DFT results

r2SCAN gives sodium metathioantimonite [R-3m, #166] a magnetization M of 0.00 μ_B/atom.
r2SCAN gives HfPd [P4/mmm, #123] a magnetization M of 0.00 μ_B/atom.
r2SCAN predicts that NbV6Ge4As2 [P6/mmm, #191] has a magnetization M of 0.00 μ_B/atom.
r2SCAN gives Pr2Si [R-3m, #166] (remark: 4f moments left out) a magnetization M of 0.52 μ_B/atom.
r2SCAN predicts that TaPdPt2 [P2_1/m, #11] has a magnetization M of 0.00 μ_B/atom.
r2SCAN gives Hf2NiSiP [P6_3/mmc, #194] a magnetization M of 0.00 μ_B/atom.
r2SCAN+rVV10 predicts that Zn2SbBF4 [Pna21] has a magnetization M of 0.00 μ_B/atom.
r2SCAN predicts that Y2MgSeS3 [Cmcm, #63] has a magnetization M of 0.00 μ_B/atom.
PBE predicts that TaReSi [Ima2, #46] has a magnetization M of 0.00 μ_B/atom.
r2SCAN gives osmium dinitride [Pnnm, #58] a magnetization M of 0.00 μ_B/atom.
PBE gives K2ZnTe2 [Ibam, #72] a magnetization M of 0.00 μ_B/atom.
PBE gives K4Li2Y3H10 [I4mm, #107] a magnetization M of 0.00 μ_B/atom.
r2SCAN gives TiOSe [R-3m, #166] a magnetization M of 0.00 μ_B/atom.
HSE06 predicts that SrF2 [P42/mnm] has a magnetization M of 0.00 μ_B/atom.
RPBE predicts that MoOS [F-43m, #216] (remark: doubtful: the cells may differ in a second way, such as a distortion that only some of them made, so their differences needn't come from the stated change) has a magnetization M of 0.67 μ_B/atom.
PW91 predicts that MnCd2ZnO4 [P3m1, #156] has a magnetization M of 0.60 μ_B/atom.